Calculated properties

Crystal, Symmetry, Method, Result
HfNiZn₁₁, C2/m, DFT (r2SCAN), shear modulus 61.9 GPa; Young's modulus 157 GPa; Poisson ratio 0.27; density 8.67 g/cm³; hydrostatic bulk modulus 115 GPa; universal anisotropy index 0.28
Lu₂Co₃Ru, P6₃/mmc, DFT (r2SCAN), shear modulus 20 GPa; Young's modulus 57 GPa
LiBa2ZnFeN3, Cc, DFT (r2SCAN), shear modulus 27 GPa; Young's modulus 71 GPa
lithium metahafnate, C2/c, DFT (r2SCAN), shear modulus 69 GPa; Young's modulus 173 GPa
Sc₄Pd₂AgAu, R3̄m, DFT (r2SCAN), shear modulus 32.4 GPa; Young's modulus 88.6 GPa; Poisson ratio 0.37; density 7.73 g/cm³; hydrostatic bulk modulus 111 GPa; universal anisotropy index 0.12
ScAlSi, P-62m, DFT (r2SCAN), shear modulus 65 GPa; Young's modulus 161 GPa
LaCu₄Al₂, Pnma, DFT (LDA), shear modulus 42 GPa; Young's modulus 113 GPa
GaSiTe₃, P3̄1m, r2SCAN+rVV10, shear modulus 16 GPa; Young's modulus 41 GPa
MgCu4P2, P42/mnm, DFT (r2SCAN), shear modulus 46.7 GPa; Young's modulus 124 GPa; Poisson ratio 0.32; density 5.97 g/cm³; hydrostatic bulk modulus 117 GPa; universal anisotropy index 0.18
Bi2ZnFeO6, R3, r2SCAN+U, shear modulus 46.8 GPa; Young's modulus 124 GPa; Poisson ratio 0.32; density 8.31 g/cm³; hydrostatic bulk modulus 112 GPa; universal anisotropy index 0.64
Ti4Mo5, C2/m, DFT (r2SCAN), shear modulus 49.3 GPa; Young's modulus 136 GPa; Poisson ratio 0.38; density 7.81 g/cm³; hydrostatic bulk modulus 185 GPa; universal anisotropy index 2.2
Mn₂FeO₃, P2, r2SCAN+U, shear modulus 66 GPa; Young's modulus 175 GPa
Ca₈RhIn₂, C2/m, DFT (r2SCAN), shear modulus 14.0 GPa; Young's modulus 36.2 GPa; Poisson ratio 0.29; density 3.15 g/cm³; hydrostatic bulk modulus 28.9 GPa; universal anisotropy index 0.66
SrPd₂Ga₂, I4/mmm, DFT (r2SCAN), shear modulus 18.6 GPa; Young's modulus 51.9 GPa; Poisson ratio 0.39; density 7.21 g/cm³; hydrostatic bulk modulus 81.0 GPa; universal anisotropy index 1.7
Rh₄Pt₅, I4/mmm, DFT (r2SCAN), shear modulus 102 GPa; Young's modulus 268 GPa
Ba₂Pd₆BAs, R3̄m, DFT (r2SCAN), shear modulus 25.4 GPa; Young's modulus 69.9 GPa; Poisson ratio 0.38; density 8.49 g/cm³; hydrostatic bulk modulus 95.5 GPa; universal anisotropy index 0.37